At the revPBE level, Na2TaNbO6 (#146) shows a unit-cell volume (hexagonal axes) of 377.4 Å³ and a number of atoms in the cell of 30.